{"compound": "rhombohedral MgV₂S₃", "space_group": "#167", "method": "DFT-PBEsol", "theoretical energy band gap [eV]": 0.58}
{"compound": "tetragonal Be₂SnSiAs₄", "space_group": "#82", "system": "-1.6% biaxial strain in the (110) plane", "method": "GW (G0W0@r2SCAN)", "theoretical energy band gap [eV]": 1.26}
{"compound": "tetragonal Cs₄RhO₅", "space_group": "#79", "method": "DFT-HSE06", "theoretical energy band gap [eV]": 2.12}
{"compound": "CaSeO4", "space_group": "I41/a", "method": "DFT-HSE06", "theoretical energy band gap [eV]": 5.90}
{"compound": "BaTaNbO6", "space_group": "P2/m", "method": "r2SCANh", "theoretical energy band gap [eV]": 3.93}
{"compound": "monoclinic ZrTiSe₄", "space_group": "#12", "method": "DFT-HSE06", "theoretical energy band gap [eV]": 0.44}
{"compound": "K4BiSb3S4Se4", "space_group": "Cm", "method": "TM", "theoretical energy band gap [eV]": 0.94}
{"compound": "orthorhombic SrPtAuAl₅", "space_group": "#44", "method": "DFT-r2SCAN", "theoretical energy band gap [eV]": 0.00}
{"compound": "orthorhombic lanthanum silver oxysulfide", "space_group": "#54", "method": "DFT-HSE06", "theoretical energy band gap [eV]": 3.38}
{"compound": "hexagonal HfMnGe", "space_group": "#189", "method": "DFT-r2SCAN", "theoretical energy band gap [eV]": 0.00}
{"compound": "tetragonal Ba₂BeN₂", "space_group": "#139", "method": "DFT-HSE06", "theoretical energy band gap [eV]": 1.71}
{"compound": "orthorhombic FrCoS₂", "space_group": "#71", "method": "r2SCAN+rVV10", "theoretical energy band gap [eV]": 0.00}
{"compound": "orthorhombic YbWO₄", "space_group": "#65", "method": "DFT-PBEsol", "remark": "doubtful", "theoretical energy band gap [eV]": 0.00}
{"compound": "MoCl3", "space_group": "Pm-3m", "system": "at 1 GPa", "method": "DFT-r2SCAN", "theoretical energy band gap [eV]": 0.00}
{"compound": "orthorhombic Pr₂Ni₇P₄", "space_group": "#31", "method": "DFT-r2SCAN", "remark": "4f levels left out", "theoretical energy band gap [eV]": 0.00}
{"compound": "tetragonal Mg₄Ga₄PN₃", "space_group": "#107", "method": "DFT-HSE06", "theoretical energy band gap [eV]": 0.00}
{"compound": "orthorhombic Sr₂Co₃Ag₄", "space_group": "#69", "method": "PBEsol+DMFT", "remark": "not the ground state", "theoretical energy band gap [eV]": 0.00}
{"compound": "monoclinic Tl₃NpTi₂Te₆", "space_group": "#12", "method": "r2SCAN+rVV10", "theoretical energy band gap [eV]": 0.00}
{"compound": "orthorhombic LaYSc₂Sb₂", "space_group": "#74", "method": "DFT-HSE06", "theoretical energy band gap [eV]": 0.00}
{"compound": "monoclinic InGaBAlSb₄", "space_group": "#6", "method": "mTASK", "theoretical energy band gap [eV]": 0.00}
{"compound": "trigonal BaZnOTe", "space_group": "#156", "method": "DFT-HSE06", "theoretical energy band gap [eV]": 2.90}
{"compound": "orthorhombic Cu₂Co₂In₃Sn", "space_group": "#25", "method": "DFT (LDA)", "theoretical energy band gap [eV]": 0.00}
{"compound": "orthorhombic Cu₂GeTeSe₂", "space_group": "#36", "method": "DFT-HSE06", "theoretical energy band gap [eV]": 0.72}
{"compound": "hexagonal V₄C₂AsSe", "space_group": "#187", "method": "optB86b-vdW", "theoretical energy band gap [eV]": 0.00}